Simulation summary

Crystal & Symmetry & System & Method & Remark & Result \\
\hline
SrGe(AsO4)2 & C2/m & - & r²SCAN & - & Pugh's ductility index (B/G) 1.45; speed of longitudinal sound waves 5.54 km/s; transverse speed of sound 3.32 km/s; average sound velocity 3.67 km/s; Debye temperature T_D 464 K; minimum lattice thermal conductivity 1.2 W m-1 K-1 \\
Nb2TaLi & #65 & - & r²SCAN & - & bulk modulus B 88 GPa \\
amorphous Be0.8Si0.2O1.2/GaN heterojunction & - & - & dielectric-dependent PBE0 & a learned potential made the glass & calculated insulator band gap 8.355 eV \\
layered monoclinic germanium disulphide & - & S vacancy, site multiplicity 4, Wyckoff letter e, coordinates 0.33 0.03 0.8 & r²SCAN+rVV10 with HSE06 band edges & - & no. of unpaired electrons for defect charge +2 0.00; no. of unpaired electrons for defect charge 0 0.00; no. of unpaired electrons for defect charge -1 1; no. of unpaired electrons for defect charge -2 0.00 \\